Simulation summary

trigonal SrMg2Sb2(10-11) on X1-La2SiO5(010) / r2SCAN+rVV10 / W_sep: 0.82 J m-2 / closest atomic contact across the interface: 2.00 angstrom / potential step due to the interface dipole: 0.64 eV
hexagonal SrCuAs(10-10)/cubic GeTe(100) heterojunction / r2SCAN+rVV10 with HSE06 band edges / barrier height for holes going from SrCuAs to GeTe: 0.50 eV / barrier height for electrons going from GeTe to SrCuAs: 0.75 eV
rhombohedral NdW6S8 (space group R-3) / r2SCAN+rVV10 / spin polarization of the current (negative for minority spin): 0.00 % / root-mean-square Fermi speed ⟨v_F²⟩^(1/2): 2.41 10⁵ m/s / smallest principal plasma frequency: 1.07 eV / ρ × λ: 46.4 10⁻¹⁶ Ω m² / minimum ρλ over the transport axes: 21.8 10⁻¹⁶ Ω m² / ρ × λ (worst-case axis): 106.3 10⁻¹⁶ Ω m²
monoclinic GaWMoO6 (space group Pc) / r2SCAN+U / mean atoms-in-molecules (AIM) charge on Ga: 2.04 e / mean atoms-in-molecules (AIM) charge on W: 2.91 e / mean atoms-in-molecules (AIM) charge on Mo: 2.42 e / mean atoms-in-molecules (AIM) charge on O: -1.23 e
Fe2Rh3 (space group I4/mmm) / r²SCAN / modulus of rigidity (G): 100 GPa / Young's modulus: 261 GPa / Poisson ratio: 0.30 / calculated density: 10.2 g/cm3 / B: 219 GPa / Ranganathan–Ostoja-Starzewski anisotropy index: 0.30
cubic ordered Si0.5Ge0.5 (space group F-43m), C diffusing interstitially, ordered zinc-blende, q=0 / HSE / E_mig for 3D diffusion: 0.89 eV
Ti2WSn (space group P4/mmm) / r²SCAN / density of states at the Fermi level with spin-orbit coupling: 0.36 per eV per atom
CaAu2(SO4)4 (space group C2/m), holes / HSE06+SOC (remark: The holes are so heavy that they may hop rather than move in bands, which the calculation assumes) / thermopower S with 1e+18 carriers/cm³ at 900 K: 824 μV/K / thermopower S with 1e+19 carriers/cm³ at 900 K: 626 μV/K / thermopower S with 1e+20 carriers/cm³ at 900 K: 427 μV/K / thermopower S with 1e+21 carriers/cm³ at 900 K: 226 μV/K